DFT results

## Ir4Rh [I4/m], (110) surface, 8.5 Å film
r²SCAN+SOC results
remark: doubtful: it includes the strain energy of another functional's geometry
surface energy σ: 3.31 J/m2

## Ge2Li3Sn(100) surface [No. 65]
r²SCAN+rVV10 results
surface energy σ: 0.65 J/m2

## Al2GeMgN4(111) surface [No. 121]
r²SCAN+rVV10 results
remark: may be polar
surface energy σ: 2.85 J/m2

## BaKO6PdTa(10-14) surface [No. 160]
r²SCAN+rVV10 results
remark: may be polar
surface energy σ: 1.16 J/m2

## Sc4SiTe3(011) surface [No. 13]
DFT (r2SCAN) results
surface energy σ: 0.70 J/m2

## CoFeGe2Sc(100) surface [No. 119], t_film = 5.8 Å
DFT (LDA) results
remark: doubtful: it includes the strain energy of another functional's geometry
surface energy σ: 2.35 J/m2

## BaPd2Sb2(111) surface [No. 129]
DFT (r2SCAN) results
surface energy σ: 0.68 J/m2

## SnTe4Y2(20-1) surface [No. 12], Te termination above Y
r²SCAN+rVV10 results
surface energy σ: 0.41 J/m2

## As4Sr3(111) surface [No. 43]
r²SCAN+rVV10 results
surface energy σ: 0.68 J/m2

## ordered CdSe0.5S0.5(01-15) surface [No. 160]
r²SCAN+rVV10 results
remark: may be polar
surface energy σ: 0.69 J/m2

## AlB2Cr2(061) surface [No. 65]
DFT (r2SCAN) results
surface energy σ: 2.42 J/m2

## Zn6SbAs3 [Ia-3], (332) surface
r²SCAN+rVV10 results
remark: perhaps lowered by a distortion
surface energy σ: 0.52 J/m2

## Ge2K5Se5(001) surface [No. 2]
r²SCAN+rVV10 results
surface energy σ: 0.28 J/m2

## Mg2Nb2O7(110) surface [No. 12], t_film = 10.4 Å
DFT-PBEsol results
surface energy σ: 0.67 J/m2

## Lu8O24VY7(310) surface [No. 164]
DFT (r2SCAN) results
remark: may be polar
surface energy σ: 1.25 J/m2

## 2H-Se2W(0001) surface, Se termination above W
r²SCAN+rVV10 results
surface energy σ: 0.19 J/m2

## Co3RhSn2Ti2(111) surface [No. 224]
DFT (r2SCAN) results
surface energy σ: 2.37 J/m2

## icosahedral boron arsenide (AsB6), (0001)-oriented surface
DFT (r2SCAN) results
remark: may be polar
surface energy σ: 2.89 J/m2

## ordered InP0.25Sb0.75(11-20) surface [No. 160], t_film = 4.5 Å
hybrid DFT (HSE06) results
remark: doubtful: it includes the strain energy of another functional's geometry
surface energy σ: 0.34 J/m2

## IrSiV(100) surface [No. 62], V termination above Ir
DFT (r2SCAN) results
surface energy σ: 2.46 J/m2

## TiU(110) surface [No. 51]
DFT-PBEsol results
surface energy σ: 2.31 J/m2

## Ca3O8V2(100) surface [No. 98]
DFT (r2SCAN) results
remark: perhaps lowered by a distortion
surface energy σ: 1.01 J/m2

## Cu2SnZr(20-23) surface [No. 194]
DFT-PBEsol results
surface energy σ: 1.65 J/m2

## TaMo3 [C2/m], (100) surface, 4.7 Å film
EAM (force field) results
remark: doubtful
surface energy σ: 2.51 J/m2

## FeMn3(100) surface [No. 47]
DFT (r2SCAN) results
surface energy σ: 1.79 J/m2

## Al2TaVN4 [Pmmn], (001) surface
DFT (r2SCAN) results
surface energy σ: 2.31 J/m2

## Ba3O13P4(10-1) surface [No. 2], Ba termination above Ba and O
DFT (r2SCAN) results
surface energy σ: 0.62 J/m2

## Au16LaY15(211) surface [No. 225]
DFT (r2SCAN) results
surface energy σ: 1.10 J/m2

## B12U(100) surface [No. 225]
DFT (r2SCAN) results
surface energy σ: 3.06 J/m2

## Cd5HgTe6(21-30) surface [No. 157]
r²SCAN+rVV10 results
surface energy σ: 0.32 J/m2

## NiSb2(001) surface [No. 205], t_film = 9.3 Å
BEEF-vdW results
remark: doubtful: it includes the strain energy of another functional's geometry
surface energy σ: 0.52 J/m2

## BaNaO6ReTa(101) surface [No. 129]
DFT (r2SCAN) results
surface energy σ: 1.36 J/m2